CrMnRhSi (space group F-43m) / r2SCAN / unscreened plasma frequency: 1.28 eV / rms Fermi velocity ⟨v_F²⟩^(1/2): 1.37 ×10⁵ m/s / electrical resistivity times electron MFP: 52.0 ×10⁻¹⁶ Ω m² / transport spin polarization P$_{t}$: 97 %
Sc$_{3}$PtAl$_{3}$Ge$_{2}$ (space group P-62m) / r2SCAN / number of electrons in occupied 3d states per Sc atom: 1.9 / centroid of the occupied Sc 3d PDOS (E$_{F}$ = 0): -2.47 eV / number of electrons in occupied 5d states per Pt atom: 9.0 / centroid of the occupied Pt 5d PDOS (E$_{F}$ = 0): -4.89 eV / number of electrons in occupied 3p states per Al atom: 2.3 / centroid of the occupied Al 3p PDOS (E$_{F}$ = 0): -4.34 eV
ytterbium ruthenate (Yb$_{2}$Ru$_{2}$O$_{7}$) (space group Fd-3m) / r2SCAN / heat of formation: -2.27 eV atom⁻¹
C$_{6}$H$_{8}$Cl$_{4}$Hg$_{2}$N$_{2}$ (space group P-1) / HSE06+D3(BJ) / calculated smallest direct gap: 4.185 eV / hole eff. mass (directional harmonic avg.): 1.373 m_0 / Voigt–Reuss–Hill shear modulus: 5.50 GPa / VRH Young's modulus: 14.18 GPa / Poisson's ratio from the Hill-averaged bulk and shear moduli: 0.290
Ca10(AsO4)6Se (space group P-3) / r2SCAN / cell volume per atom: 14.0 A^3/atom
CuAu-type In$_{0.5}$Ga$_{0.5}$As / B3LYP / calculated lowest direct bandgap: 0.36 eV / calculated density: 5.18 g/cm³ / E$_{hull}$ (compound itself excluded from the hull): 23 meV atom⁻¹; vs lab value: In0.5Ga0.5As (alloy, F-43m): band gap = 0.75 eV
CoRhIr$_{4}$ (space group Pmmn) / r2SCAN / net spin moment: 0.00 μB/atom
Ba$_{2}$LaNbO$_{6}$ (space group R-3) / r2SCAN / number of electrons in occupied 4d states per Nb atom: 2.5 / occupied Nb 4d band center relative to the valence band maximum: -2.97 eV / number of electrons in occupied 2p states per O atom: 5.0 / occupied O 2p band center relative to the valence band maximum: -1.44 eV
Ag$_{2}$CdGeO$_{4}$ (space group I-4) / r2SCAN / reflectance at 450 nm: 18 % / reflectance at 550 nm: 17 % / reflectance at 633 nm: 17 % / reflectance at 650 nm: 17 %
ordered In$_{0.875}$Al$_{0.125}$P (space group F-43m), at 300 kelvin / r2SCAN+rVV10 / cubic anharmonic force as a percentage of the harmonic force at classical thermal displacements: 17 / % of heat-carrying phonon scattering from 4ph processes: 19
BiSb$_{3}$S$_{4}$Te$_{2}$ (space group Cm), uniaxial strain ε = +2% along [010] / rVV10 / energy difference ΔE with respect to the unstrained lattice: 2.234 meV atom⁻¹ / σ (uniaxial, tension positive): 1.250 GPa
cementite-type Pd$_{3}$Si / r2SCAN / superconducting T$_{c}$ for a Coulomb pseudopotential of 0.10: 0.00 K / superconducting T$_{c}$ for a Coulomb pseudopotential of 0.16: 0.00 K
Sc$_{2}$Ga$_{2}$Te (space group R-3m) / r2SCAN / DOS at E$_{F}$: 0.16 per eV per atom
gamma-germanium selenide / r2SCAN+rVV10 / energy above the convex hull: 0.0 meV atom⁻¹ / cohesive energy of the solid: 3.62 eV atom⁻¹ / calculated density: 5.31 g/cm³; vs lab value: GeSe (Pnma): cohesive energy = 642 kJ/mol (heats of formation); GeSe (orthorhombic, Pnma): density = 5.56 g/cm³
titanium monoboride (TiB) (space group Pnma) / r2SCAN / ρλ figure of merit along the worst transport axis: 18.3 ×10⁻¹⁶ Ω m²
potassium nitrate phase IV / r2SCAN / energy above the convex hull: 15 meV atom⁻¹ / cohesive energy of the solid: 3.88 eV atom⁻¹ / calculated density: 2.32 g/cm³; vs lab value: cohesive energy = 1804.1 kJ/mol, or 3.7396 eV per atom (enthalpy of atomisation at 298 K), density = 2.1 g/cm³ (specific gravity)
ScTi$_{2}$BiO$_{6}$ (space group I4mm) / r2SCAN / cell volume per atom: 14.8 A^3/atom
NdHoZr2O7 (space group Imma) / r2SCAN (remark: 4f levels left out) / calculated E$_{gap}$: 3.63 eV
PdGeS (space group Pca21), holes / HSE06 + spin-orbit coupling / (S²σ/τ)_max at T = 300 K: 16 ×10¹⁰ W/(m K² s) / (S²σ/τ)_max at T = 600 K: 43 ×10¹⁰ W/(m K² s) / (S²σ/τ)_max at T = 900 K: 69 ×10¹⁰ W/(m K² s)
CeNi2Al3 (space group P6/mmm) / r2SCAN / net spin moment: 0.00 μB/atom
Bi$_{2}$CdO$_{4}$ (space group I4$_{1}$/amd) / r2SCAN / closest Bi–O contact distance: 2.06 angstrom / closest Cd–O contact distance: 2.25 angstrom
Au$_{6}$Sn$_{2}$Bi (space group C2/c) / r2SCAN / V$_{zz}$(Sn): 6.45 ×10²¹ V/m² / Sn-site field-gradient asymmetry parameter: 0.17 / V$_{zz}$(Bi): 27.5 ×10²¹ V/m² / Bi-site field-gradient asymmetry parameter: 0.82 / Bi quadrupolar coupling constant C$_{Q}$ (absolute value): 280 MHz / highest zero-field quadrupole resonance frequency of the Bi nuclei: 44.0 MHz
Ti$_{5}$Si$_{3}$O (space group P6$_{3}$/mcm) / r2SCAN / electrical resistivity along the a axis at 300 K: 79 μΩ-cm / resistivity ρ$_{c}$ at T = 300 K: 29 μΩ-cm
BaAg$_{2}$GeTe$_{4}$ (space group I222) / r2SCAN+rVV10 / imaginary part of the interband dielectric function at 3 eV: 7.1 / imaginary part of the interband dielectric function at 5 eV: 10
TaNbCo6Al4 (space group I4/mmm), -2.25% biaxial strain in the (001) plane / MACE-MPA-0 (machine-learned potential) (remark: without LO-TO splitting) / highest Γ-point phonon frequency: 392 cm-1
ZnSe$_{0.889}$Te$_{0.111}$ (space group F-43m), chemically disordered alloy / r2SCAN+rVV10 / heat of formation: -0.79 eV atom⁻¹
WS2, Au migration by the interstitial mechanism, bulk 2H, charge +1 / RPA+ on HSE06's orbitals (remark: r2SCAN's barrier changed by -0.10 eV from the smaller supercell to the larger, so it may not be converged in the cell's size; The program warned of gap_may_close; this method missed its lab check) / ΔE$_{m}$ for migration in the (0 0 1) plane: 0.26 eV
CeIrGeH (space group P-6m2) / r2SCAN / N_5d(E$_{F}$) of Ce in states/(eV·Ce atom): 0.45 / N_4f(E$_{F}$) of Ce in states/(eV·Ce atom): 1.47 / N_5d(E$_{F}$) of Ir in states/(eV·Ir atom): 0.36 / N_4s(E$_{F}$) of Ge in states/(eV·Ge atom): 0.015 / N_4p(E$_{F}$) of Ge in states/(eV·Ge atom): 0.46 / N_1s(E$_{F}$) of H in states/(eV·H atom): 0.046
β-ZnP2 (space group P21/c) / r2SCAN + spin-orbit coupling (remark: The undoped crystal's own electrons and holes change the coefficient by 10 μV/K or more up to 10¹⁸ per cm³ at 900 K, and the second set's often at heavier doping and lower temperature too. Those values hang on the gap, and on giving electrons and holes the same relaxation time. r2SCAN usually makes a gap too narrow. HSE06 gives these bands a gap of 1.45 eV) / intrinsic electrical conductivity in the most conductive direction divided by the relaxation time at 600 K: 0.0017 ×10¹⁸ per Ω m s / intrinsic electrical conductivity in the most conductive direction divided by the relaxation time at 900 K: 0.078 ×10¹⁸ per Ω m s / undoped electrical conductivity normalised by relaxation time τ (second principal axis, 600 K): 0.00022 ×10¹⁸ per Ω m s / undoped electrical conductivity normalised by relaxation time τ (second principal axis, 900 K): 0.0080 ×10¹⁸ per Ω m s / relaxation-time-normalized conductivity at 600 K (undoped, third-highest principal value): 9.2e-05 ×10¹⁸ per Ω m s / relaxation-time-normalized conductivity at 900 K (undoped, third-highest principal value): 0.0036 ×10¹⁸ per Ω m s
BaGeTeO$_{6}$ (space group P-6c2) / DD-r2SCANH with spin-orbit coupling / calculated E$_{gap}$: 6.59 eV
Rh2O3(II)-type indium oxide, +1.5% strain along [010], no Poisson relaxation / r2SCAN / total (electronic + ionic) dielectric constant: 14.0
Cs$_{8}$Sb$_{2}$Te (space group Immm) / r2SCAN+rVV10 / bandgap pressure coefficient α$_{P}$: 75.7 meV/GPa / calculated volume deformation potential of the band gap a$_{V}$: -0.92 eV / calculated derivative of the smallest direct gap with respect to ln V: -1.52 eV / hydrostatic bulk modulus: 12.1 GPa